DFT results

Ni-Sn compound Ni₅Sn (space group Cmmm); r2SCAN meta-GGA; unit-cell volume 141.8 Å³; number of formula units Z 2; volume per atom 11.82 Å³
CdPb₄STe₄ (space group R3m); PBE0; unit-cell volume (hexagonal axes) 944.6 Å³; number of formula units Z 3
FHMg (space group Pmn2₁); HSE06 hybrid DFT; unit-cell volume (Z = 2) 63.48 Å³
Heusler Fe₂SiTi; r2SCAN+rVV10; unit-cell volume (Z = 4) 178.7 Å³